DFT results

r2SCAN with spin–orbit coupling run on CuC3N3H4Br in P-1 finished: SOC-induced valence-band spin splitting = 0.00 meV, spin-splitting coefficient α_VB = 0.00 eV Å, CB spin splitting = 0.00 meV, SOC-induced spin-splitting parameter α (conduction band) = 0.00 eV Å
r2SCAN+rVV10 run on amorphous Sb32S68 (remark: a learned potential made the glass; this method failed its lab check; its conductivities tend to be low) finished: thermal conductivity at 300 K from Allen-Feldman theory = 0.198 W/mK, D_th at 300 K = 0.140 mm²/s
r2SCAN+rVV10 run on C8H13I2NO in P2_1 finished: mean atoms-in-molecules (AIM) basin volume for C = 9.1 Å³, mean atoms-in-molecules (AIM) basin volume for H = 6.2 Å³, mean atoms-in-molecules (AIM) basin volume for O = 17.9 Å³, mean atoms-in-molecules (AIM) basin volume for N = 10.4 Å³, mean atoms-in-molecules (AIM) basin volume for I = 50.0 Å³
r²SCAN run on MoLa2N3 in Immm finished: shear elastic modulus = 80.0 GPa, elastic modulus (E) = 205 GPa, Poisson's ratio = 0.28, crystal density = 7.26 g/cc, modulus of hydrostatic compression = 146 GPa, universal anisotropy index (5G_V/G_R + K_V/K_R − 6) = 0.48
r2SCAN+rVV10 run on PaLa3K3S8 in R-3m finished: electric field gradient V_zz at K = -1.24 ×10²¹ V/m², η_Q(K) = 0.06, K quadrupolar coupling constant C_Q (absolute value) = 1.80 MHz, highest NQR transition frequency for K = 0.903 MHz, electric field gradient V_zz at La = 7.81 ×10²¹ V/m², η_Q(La) = 0.25
r2SCAN+rVV10 run on TiPbCa2O6 in Pmn2_1, partner: Ag(001) finished: work of adhesion to Ag(001) (r2SCAN+rVV10) = 1.55 J m⁻²
r²SCAN run on AlGaTh in P-6m2 finished: density of states at the Fermi level = 0.18 per eV per atom
r2SCAN+rVV10 run on Fm-3m Pd(111)/I-42d CuAlTe2(110) interface (remark: this method failed a lab check: work of separation) finished: interfacial work of separation = 2.12 J m⁻²
r²SCAN run on CaIr in P63/mmc finished: shear elastic modulus = 38.2 GPa, elastic modulus (E) = 99.6 GPa, Poisson's ratio = 0.30, crystal density = 7.96 g/cc, modulus of hydrostatic compression = 76.2 GPa, universal anisotropy index (5G_V/G_R + K_V/K_R − 6) = 2.4
r²SCAN run on W8SiGe3 in P422 (remark: without LO-TO splitting) finished: maximum zone-center phonon frequency (no LO-TO splitting) = 441 cm^-1
r²SCAN run on chalcopyrite Ga2AsP finished: average Ga Bader charge = 0.84 e, average As Bader charge = -0.77 e, average P Bader charge = -0.90 e
r2SCAN+DMFT at 600 K with a fixed double counting, paramagnetic run on NiFe3 in Cmmm finished: DMFT-calculated electronic gap of the paramagnet = 0.0 eV, largest unscreened (instantaneous) local moment along one axis within DMFT = 2.41 Bohr magnetons, long-lived local magnetic moment (DMFT) = 1.91 Bohr magnetons
vdW-DF3-opt2 run on Hf3Si3N8 in R-3m finished: cell volume per atom = 11 Å³ per atom
r²SCAN run on BiNi2Te in Pbcm finished: reflectance at a wavelength of 450 nm = 48 %, reflectance at a wavelength of 550 nm = 54 %, reflectance at a wavelength of 633 nm = 66 %, reflectance at a wavelength of 650 nm = 67 %
LDA run on Cr11Si5 in Pm-3m finished: magnetic moment = 0.3 μ_B/atom
PET-OMAD-S (machine-learned potential) run on AlZrTa in Cmme finished: frequency of the lowest Γ-point optical mode (negative values denote imaginary frequencies) = 38.26 cm^-1